Computed values

[r2SCAN] V₂PdS₄ [#2]: mean Bader basin volume (Pd) = 16.4 Å³, mean Bader basin volume (V) = 9.3 Å³, mean Bader basin volume (S) = 21.5 Å³
[r2SCAN] Ru₃Mn₃MgAs₄ [#187]: mean Bader basin volume (Mg) = 6.0 Å³, mean Bader basin volume (Mn) = 11.2 Å³, mean Bader basin volume (Ru) = 17.9 Å³, mean Bader basin volume (As) = 18.8 Å³
[r2SCAN] PdAgLiF₅ [#15]: mean Bader basin volume (Li) = 3.1 Å³, mean Bader basin volume (Ag) = 21.4 Å³, mean Bader basin volume (Pd) = 12.1 Å³, mean Bader basin volume (F) = 15.2 Å³
[r2SCAN] AuCoY₄ [#2]: mean Bader basin volume (Y) = 21.1 Å³, mean Bader basin volume (Co) = 29.4 Å³, mean Bader basin volume (Au) = 42.4 Å³
[r²SCAN+rVV10] AlBa₃S₅ [#140]: mean Bader basin volume (Ba) = 25.9 Å³, mean Bader basin volume (Al) = 4.9 Å³, mean Bader basin volume (S) = 31.8 Å³
[r2SCAN] BiY₃O₃ [#12]: mean Bader basin volume (Y) = 14.3 Å³, mean Bader basin volume (Bi) = 41.9 Å³, mean Bader basin volume (O) = 15.7 Å³
[r2SCAN] Na2Cd(SeO4)2·2H2O [P21/c]: mean Bader basin volume (Na) = 8.8 Å³, mean Bader basin volume (Cd) = 14.5 Å³, mean Bader basin volume (H) = 1.6 Å³, mean Bader basin volume (Se) = 8.4 Å³, mean Bader basin volume (O) = 16.5 Å³
[r2SCAN] ScZrIn2 [Cmmm]: mean Bader basin volume (Sc) = 13.6 Å³, mean Bader basin volume (Zr) = 19.1 Å³, mean Bader basin volume (In) = 27.9 Å³